Computed values

AM05 run on Mg2Ag2Sr3P4 (space group #164) finished: volume of the unit cell = 252.3 Å³, number of formula units Z = 1
r2SCAN+rVV10 run on CaCsSb (space group #129) finished: volume of the unit cell (6 atoms) = 255.5 Å³
r2SCAN+D4 run on Zr2BBr2 (space group #166) finished: volume of the unit cell (hexagonal axes) = 319.9 Å³, number of formula units Z = 3
r²SCAN run on AlIn5As6 (space group #157) finished: volume of the unit cell = 329.1 Å³, number of formula units Z = 1, volume per atom = 27.43 Å³
r2SCAN+U run on PbVF5 (space group I4/m) finished: volume of the unit cell (Z = 16) = 1597 Å³
r²SCAN run on Cr2Sc2Ba3As2O5 (space group #139) finished: volume of the unit cell = 502.6 Å³, number of atoms in the cell = 28
GGA-PBEsol run on HfSi2N4 (space group #9) finished: volume of the unit cell = 296.5 Å³, number of atoms in the cell = 28
TM run on CdCs2O2 (space group #139) finished: volume of the unit cell = 276.6 Å³, number of formula units Z = 2
PET-OMat-S (machine-learned potential) run on Nb6PtAl (space group P-4m2) finished: volume of the unit cell = 282.5 Å³, number of atoms in the cell = 16, volume per atom = 17.65 Å³
r²SCAN run on Ba5O14P3 (space group #176) finished: volume of the unit cell = 698.3 Å³, number of atoms in the cell = 44
LDA run on Co3Ge (space group Fm-3m) finished: volume of the unit cell = 170.3 Å³, number of atoms in the cell = 16
r²SCAN run on ScLaTeO6 (space group #149) finished: volume of the unit cell (9 atoms) = 126.9 Å³
r²SCAN run on Ga3AgBa (space group #119) finished: volume of the unit cell (10 atoms) = 228.2 Å³
MACE-MPA-0 (machine-learned potential) run on Nb2CP MAX phase finished: volume of the unit cell = 109.8 Å³, number of formula units Z = 2
r2SCAN+rVV10 run on NbP (space group Fm-3m) finished: volume of the unit cell (Z = 4) = 129.1 Å³, volume per atom = 16.13 Å³
r²SCAN run on Pd2InSi (space group Pmmn) finished: volume of the unit cell (Z = 2) = 139.6 Å³, volume per atom = 17.45 Å³